Calculated properties

| Crystal | Space group | Functional | Volume of the unit cell (6 atoms) [Å³] | Volume per atom [Å³] |
|---|---|---|---|---|
| Mo$_2$SSe$_2$Te | P3m1, trigonal | PBE+D3(BJ) | 120.7 | 20.12 |